Calculated properties

crystal, space group, method, result
Fe2CoNi, No. 119, MACE-MPA-0 (machine-learned potential), volume of the unit cell 91.86 Å³; number of formula units Z 2
Cu2NiSnO4, No. 10, DFT-r2SCAN, volume of the unit cell 96.88 Å³; number of atoms in the cell 8; volume per atom 12.11 Å³
ScCu2, No. 139, DFT-r2SCAN, volume of the unit cell (Z = 2) 88.98 Å³
BaTa2Se6, P-31m, DFT (LDA), volume of the unit cell 249.3 Å³; number of formula units Z 1; volume per atom 27.70 Å³
Cd4Te2SeS, No. 121, HSE06+D3, volume of the unit cell 473.4 Å³; number of formula units Z 2
Y3BCl3, No. 214, r2SCAN+rVV10, volume of the unit cell (56 atoms) 1264 Å³; volume per atom 22.58 Å³
InAlPSb, No. 160, DFT-PBEsol, volume of the unit cell (hexagonal axes) 323.6 Å³; number of atoms in the cell 12
alpha-hafnium, -, PET-OMat-S (machine-learned potential), volume of the unit cell (2 atoms) 44.82 Å³; volume per atom 22.41 Å³
Pd3Ni3GeSi2, No. 189, PET-OMat-S (machine-learned potential), volume of the unit cell 117.7 Å³; number of formula units Z 1; volume per atom 13.08 Å³
Y2Zr2Rh3, No. 166, MACE-MPA-0 (machine-learned potential), volume of the unit cell (hexagonal axes) 450.8 Å³; number of formula units Z 3
Ta7C, P-1, DFT-r2SCAN, volume of the unit cell (48 atoms) 795.8 Å³; volume per atom 16.58 Å³
cesium tetrafluoromanganate(II), No. 139, r2SCAN+U, volume of the unit cell 276.6 Å³; number of formula units Z 2
CaZnTeS, P3m1, DFT-r2SCAN, volume of the unit cell 119.1 Å³; number of atoms in the cell 4; volume per atom 29.78 Å³
RuAsP, No. 10, DFT-r2SCAN, volume of the unit cell (6 atoms) 94.32 Å³
Ag3BiSe4, Pc, DFT-r2SCAN, volume of the unit cell (16 atoms) 450.2 Å³; volume per atom 28.14 Å³
Co2FeO3F, No. 46, r2SCAN+U+rVV10, volume of the unit cell 307.7 Å³; number of atoms in the cell 28